Computed values

Task: estimate the r²SCAN result for Cu3ZrO5 [P63/mmc].
Answer: volume of the unit cell (Z = 2) 228.6 Å³

Task: estimate the r²SCAN result for orthorhombic Al2N4ScY [Pmmm].
Answer: unit cell volume 88.31 Å³ and number of formula units Z 1

Q: What does r2SCAN+rVV10 give for cubic HO7Sr8 [Fm-3m]?
A: The volume of the conventional unit cell (Z = 4) is 1092 Å³ and the volume per atom is 17.06 Å³.

Q: What does r²SCAN give for AgVMoTeO8 [P21/c]?
A: The unit cell volume is 692.2 Å³, the number of formula units Z is 4 and the volume per atom is 14.42 Å³.

Q: What does r²SCAN give for trigonal O6RbSb3Zn [P3]?
A: The cell volume V (Z = 1) is 228.7 Å³ and the volume per atom is 20.79 Å³.

Task: estimate the r2SCAN+U result for monoclinic Ca2O8V3 [C2/m].
Answer: unit cell volume (Z = 2) 313.0 Å³ and volume per atom 12.04 Å³

Q: What does r2SCAN+rVV10 give for FrVTe2 [C2/c]?
A: The cell volume V (16 atoms) is 649.8 Å³.

Q: What does PBE+D3(BJ) give for trigonal ordered GaSe0.5S0.5 [P3m1]?
A: The conventional cell volume is 184.6 Å³, the number of atoms in the cell is 8 and the volume per atom is 23.07 Å³.